Calculated properties

With WC, we obtain for CeSH [P63/mmc] a total magnetic moment per formula unit of 0.92 μB.
Calculations on Rh2Si [Pnma] with optB86b-vdW yield a total magnetic moment per formula unit of 0.00 μB.